Computed values

## CaNaRb2F6 (space group Fm-3m, no. 225)
r2SCAN results
unit cell volume (Z = 4): 693.0 Å³
volume per atom: 17.32 Å³

## GeH2Br2 (space group C2/m)
r2SCAN+rVV10 results
unit cell volume: 237.2 Å³
number of formula units Z: 2
volume per atom: 23.72 Å³

## Sr2NCl (space group Fd-3m, no. 227)
SevenNet-l3i5+D3(BJ) (machine-learned potential) results
unit cell volume (Z = 16): 1454 Å³

## RhCr (space group Pmma, no. 51)
MS-B86bl results
unit cell volume (4 atoms): 50.01 Å³

## Rb2NaRhI4Br2 (space group C2/m)
AM05 results
unit cell volume (Z = 2): 803.4 Å³
volume per atom: 40.17 Å³

## AgW7 (space group C2/m, no. 12)
HISS results
unit cell volume (Z = 2): 253.7 Å³
volume per atom: 15.86 Å³

## PbAg2TlF8 (space group P2/m, no. 10)
r2SCAN results
unit cell volume: 176.0 Å³
number of atoms in the cell: 12

## FeHfB2 (space group Pnma, no. 62)
r2SCAN results
unit cell volume (16 atoms): 166.4 Å³

## Y2Mg3Si2 (space group P-1)
PBEsol results
unit cell volume: 150.7 Å³
number of formula units Z: 1

## MoWBeMgN4 (space group R3m, no. 160)
r2SCAN results
unit cell volume (hexagonal axes, Z = 3): 223.4 Å³

## NbCrCN (space group R3m, no. 160)
SCAN results
unit cell volume (hexagonal axes): 120.5 Å³
number of formula units Z: 3

## Cu5Ni2 (space group C2/c, no. 15)
EAM (force field) results
unit cell volume (Z = 4): 329.3 Å³

## alpha-Zr (space group P63/mmc, no. 194)
r2SCAN results
unit cell volume (2 atoms): 47.02 Å³

## Zn2NCl (space group Ima2)
r2SCAN+rVV10 results
unit cell volume (Z = 4): 268.5 Å³

## orthorhombic ZnGeN2 (space group Pna21)
PBEsol results
unit cell volume (Z = 4): 181.2 Å³

## Sc4RuCo2Zn (space group R-3m)
HSE06 results
unit cell volume (hexagonal axes): 387.1 Å³
number of atoms in the cell: 24
volume per atom: 16.13 Å³

## InYSiO5 (space group C2/c, no. 15)
r2SCAN results
unit cell volume: 820.5 Å³
number of atoms in the cell: 64

## HfMnKF7 (space group Cmcm, no. 63)
PBE+U results
unit cell volume: 612.0 Å³
number of atoms in the cell: 40

## Mo2SSeTe2 (space group P3m1, no. 156)
r2SCAN+rVV10 results
unit cell volume: 133.8 Å³
number of formula units Z: 1

## Cr3Mo3W6C7N5 (space group P1, no. 1)
PBEsol results
unit cell volume (24 atoms): 230.8 Å³

## Ca4TiN4 (space group P-1)
r2SCAN results
unit cell volume: 281.7 Å³
number of formula units Z: 2

## MnFe6Ga6 (space group Immm)
PBEsol results
unit cell volume: 341.4 Å³
number of formula units Z: 2

## PbTh (space group R-3m, no. 166)
MACE-MPA-0 (machine-learned potential) results
unit cell volume (hexagonal axes): 181.6 Å³
number of formula units Z: 3
volume per atom: 30.26 Å³

## KHI2 (space group I4/mcm, no. 140)
PBEsol results
unit cell volume (Z = 4): 537.6 Å³

## NaCl-type YAs
PBE results
unit cell volume: 198.5 Å³
number of formula units Z: 4
volume per atom: 24.82 Å³

## MgBa2F6 (space group P-3m1, no. 164)
r2SCAN0 results
unit cell volume: 126.7 Å³
number of atoms in the cell: 9

## AlMgY (space group R-3m, no. 166)
r2SCAN results
unit cell volume (hexagonal axes): 1227 Å³
number of atoms in the cell: 54
volume per atom: 22.73 Å³

## fcc Pr
r2SCAN results
unit cell volume (4 atoms): 146.6 Å³

## CoFeSi2 (space group P4/mmm, no. 123)
MACE-MPA-0 (machine-learned potential) results
unit cell volume (Z = 1): 40.93 Å³
volume per atom: 10.23 Å³

## Sr4PbO6 (space group R-3c)
r2SCAN results
unit cell volume (hexagonal axes): 1059 Å³
number of atoms in the cell: 66

## GeSeS (space group P-1, no. 2)
r2SCAN+D4 results
unit cell volume (12 atoms): 316.8 Å³

## BaCuGeO (space group P4/nmm)
r2SCAN+rVV10 results
unit cell volume: 146.4 Å³
number of atoms in the cell: 8